orthorhombic ordered Cs0.2K0.8I in No. 71; r²SCAN+rVV10; electron effective mass along a 0.35 m_e; b-axis electron effective mass 0.35 m_e; effective mass of electrons along the crystallographic c axis 0.36 m_e
monoclinic MnFe2Br8 in No. 12; r²SCAN+U+rVV10; conduction-band effective mass 18.00 m_e